When K2Na3B3 (P-1, no. 2) is calculated with r²SCAN, the volume of the conventional unit cell is 1043 Å³, the number of formula units Z is 4 and the volume per atom is 32.59 Å³.
We ran MACE-MPA-0 (machine-learned potential) on SiGe7 (Pmm2, no. 25) and found that its conventional cell volume (16 atoms) is 368.2 Å³.
We ran PET-OMat-S+D3(BJ) (machine-learned potential) on vanadium(II) chloride (VCl2) (C2/m, no. 12) (remark: doubtful: it relaxed to a cell whose proportions differ from the given one's by over 8%) and found that its unit cell volume (6 atoms) is 125.0 Å³.
We ran GGA-PBE on NaInO2 (R-3m) and found that its conventional cell volume (hexagonal axes, Z = 3) is 155.3 Å³.
We ran rev-vdW-DF2 on C14 Laves phase TaFe2 and found that its unit cell volume is 150.6 Å³, its number of atoms in the cell is 12 and its volume per atom is 12.55 Å³.
We ran HSE06+D3 on CaC2 (P63/mmc) and found that its cell volume V is 112.3 Å³ and its number of atoms in the cell is 6.
We ran r²SCAN on Ga4Se5S (Cm) and found that its unit cell volume (20 atoms) is 544.4 Å³ and its volume per atom is 27.22 Å³.
We ran r²SCAN on HfNbC2 (R-3m, no. 166) and found that its cell volume V (hexagonal axes, 12 atoms) is 141.7 Å³ and its volume per atom is 11.81 Å³.